{"compound": "B3Bi3N8", "space_group": "P-6", "method": "DFT-PBEsol", "volume of the unit cell [Å³]": 161.2, "number of atoms in the cell": 14, "volume per atom [Å³]": 11.51}
{"compound": "Y2SiI2", "space_group": "R-3m", "method": "rev-vdW-DF2", "conventional cell volume (hexagonal axes, 15 atoms) [Å³]": 476.6}